* La₃PSe₂ (P3̄m1): r²SCAN+rVV10 volume 28 Å³/atom
* WMo₂S₆, atomically thin sheet, isotropic in-plane strain of +4.5%: MS2 ionization energy 5.8 eV
* MgCdHgS₃ (Imm2): GGA-PBEsol volume 24 Å³/atom
* Mg₅ZnTe₆ (P3̄1m): GGA-PBEsol lowest optical phonon at the zone centre (negative if imaginary) 42.70 cm⁻¹
* NbRuNiAl(110) surface (F4̄3m), 6.4 Å thin film: GGA-PBEsol theoretical band gap 0.0 eV
* AlB2-type HfB₂, spin-orbit: if heavy: the Boltzmann equation for a metal (on r²SCAN's electron-phonon coupling, with PBEsol's spin-orbit correction) phonon-limited resistivity at 300 K 5.52 μΩ cm, phonon-limited resistivity at 300 K along the best direction in r2SCAN, with any correction for spin-orbit coupling 5.22 μΩ cm, ratio of the highest to the lowest resistivity by direction in r2SCAN, with any correction for spin-orbit coupling 1.19, mean free path of electrons at 300 K in r2SCAN, with any correction for spin-orbit coupling 43.4 nm, Drude lifetime of the electrons at 300 K in r2SCAN, with any correction for spin-orbit coupling 41.4 fs, resistivity at 300 K of a square wire 8 nm wide in r2SCAN, with any correction for spin-orbit coupling 28.2 μΩ cm; vs expt.: resistivity 8.8 μΩ cm (hexagonal, 298 K)
* Mg₂Cd₃TeS₄ (I4̄m2), point defect N_S, 4f site at (0, 0.5, 0.64): r²SCAN+rVV10 with HSE06 band edges (remark: further charges may be stable) zero phonon line (electron capture at charge 0) 1.37 eV
* Sc₂O₂S (P6₃/mmc): r²SCAN+rVV10 formation energy -3.4 eV/atom; vs expt.: formation enthalpy -1828 kJ/mol (hexagonal, 298 K)
* KNaCd₂Bi₂ (P4mm), same cell size and shape as KNaMg₂Bi₂: GGA-PBEsol lowest optical phonon at the zone centre (negative if imaginary) 13.33 cm⁻¹
* (NO₂)₈Rh(AsF₆)₇F₆ (P1̄): r²SCAN+rVV10 shear modulus 12 GPa, Young's modulus 31 GPa
* Na₅BrCl₄ (R3̄m): r²SCAN energy above hull 4 meV/atom, cohesive energy 3.23 eV/atom, density 2.44 g/cm³
* Fe6ZnGe (P-6m2): r²SCAN formation energy 0.0 eV/atom